When BaSnTeO6 in P312 is calculated with r²SCAN, the energy above the convex hull is 0.0 meV atom⁻¹, the cohesive energy (E_coh) is 4.69 eV per atom, the D_calc is 5.56 g/cm^3 and the energy of formation including the spin-orbit interaction is -1.944 eV per atom.